crystal  space group  functional  result
RhZrLiSi  F$\bar{4}$3m, No. 216  r²SCAN  unit cell volume (Z = 4) 233.7 Å³
MgHBr  R$\bar{3}$m, No. 166  r²SCAN  unit cell volume (hexagonal axes, Z = 6) 335.9 Å³; volume per atom 18.66 Å³
Co2Ag5Al  P4mm  r²SCAN  unit cell volume (Z = 1) 122.6 Å³
NaCl-type CoH  -  r²SCAN  unit cell volume (Z = 4) 53.60 Å³; volume per atom 6.700 Å³
Pt2Si  I4/mmm  r²SCAN  unit cell volume 92.69 Å³; number of formula units Z 2
SiGe$_{9}$  Imm2, No. 44  PET-OMat-S (machine-learned potential)  unit cell volume 470.6 Å³; number of formula units Z 2
HoHSe  P-6m2  r²SCAN  unit cell volume (Z = 1) 48.87 Å³
HgAg$_{2}$GeTe$_{4}$  I$\bar{4}$2m, No. 121  GGA-PBEsol  unit cell volume 500.1 Å³; number of formula units Z 2
antiperovskite BiSr$_{3}$N  -  r²SCAN  unit cell volume 142.5 Å³; number of atoms in the cell 5
InBi  I4/m  PET-OMAD-S (machine-learned potential)  unit cell volume (16 atoms) 468.0 Å³
Sn$_{2}$Mg$_{4}$Ba  P4$_{2}$/mnm, No. 136  r²SCAN  unit cell volume (Z = 2) 386.1 Å³
Mg11Rh4In9  Cmmm  r²SCAN  unit cell volume 955.2 Å³; number of formula units Z 2
Cs2PaF7  Cmme  r²SCAN+rVV10  unit cell volume (Z = 4) 903.6 Å³; volume per atom 22.59 Å³
Zn$_{2}$La$_{2}$SbAsO$_{2}$  P4mm, No. 99  HSE06  unit cell volume (Z = 1) 162.4 Å³
Mg$_{2}$Si  I4/mcm, No. 140  GGA-PBE  unit cell volume 236.2 Å³; number of atoms in the cell 12
CoMn$_{3}$La$_{2}$Ge$_{4}$  C222, No. 21  PET-OMat-S (machine-learned potential)  unit cell volume 363.1 Å³; number of atoms in the cell 20; volume per atom 18.16 Å³
Ni$_{4}$LuGe  F$\bar{4}$3m, No. 216  r²SCAN+rVV10  unit cell volume (Z = 4) 311.1 Å³
CsOH  Cmc2$_{1}$, No. 36  r²SCAN  unit cell volume (12 atoms) 222.8 Å³
Pb$_{2}$NiBa  Cmcm, No. 63  r²SCAN  unit cell volume 453.1 Å³; number of formula units Z 4; volume per atom 28.32 Å³
Bi$_{2}$Se$_{3}$  P$\bar{3}$m1, No. 164  HSE06+D3(BJ)  unit cell volume 139.5 Å³; number of atoms in the cell 5
In$_{2}$Ir  Fm$\bar{3}$m, No. 225  r²SCAN  unit cell volume (12 atoms) 256.2 Å³; volume per atom 21.35 Å³
TbErH4  P4/mmm  r²SCAN  unit cell volume (Z = 1) 68.64 Å³
TlSeO$_{2}$F  P2$_{1}$/m, No. 11  HSE06  unit cell volume (Z = 2) 215.3 Å³
RuScGdB$_{6}$  Pbam, No. 55  r²SCAN  unit cell volume (36 atoms) 364.7 Å³